DFT results

Q: What does r2SCAN give for K3BiF8 [C2/c]?
A: The occupation n_2p per F atom is 5.6 and the occupied F 2p band center relative to the valence band maximum is -1.32 eV.

Q: What does r2SCAN give for BaIrZn2Ge [P4/mmm]?
A: The average volume per atom is 22.7 Å3/atom.

Q: What does HSE06 give for V3Cr2W7 [Immm] ((100)-plane biaxial strain: +3.6%)?
A: The calculated VBM–CBM gap is 0.00 eV.

Q: What does r2SCAN give for BiMgSc2O6 [R3]?
A: The bulk modulus B is 151 GPa.

Task: estimate the HSE06 result for K9Co7O16 [P2].
Answer: highest magnetic moment on any atom 2.99 μB and saturation magnetization 0.13 T

Task: estimate the r²SCAN+U result for Mn2Ga4O9 [C2/c].
Answer: electron band mass 14.00 m_e

Q: What does PET-MAD-S 1.6 (machine-learned potential) give for neutral antisite Sn on the Rh sublattice (site 2 of 2) in Sc5Rh4Sn [P4/mmm] (40-atom supercell, elemental reference states)?
A: The defect formation enthalpy ΔHf is 1.42 eV.

Q: What does r2SCAN give for the (11-23) surface plane of breithauptite (nickel monoantimonide) [P63/mmc] (spin polarization neglected)?
A: The workfunction is 4.64 eV.